PbMgCr2O8 in P-3m1
functional: r²SCAN
volume per atom: 14.6 Å³ per atom

sodium niobium fluoride (Na2NbF7) in C2/c
functional: r²SCAN
volume per atom: 13.0 Å³ per atom